We ran HSE on BeMgSi2P4 in I-4 and found that its electronic contribution to the dielectric constant is 7.99, its refractive index n is 2.83, its double refraction is 0.040, its sub-bandgap reflectance is 0.228 and its electronic polarizability αe is 25.1 Å³ per formula unit.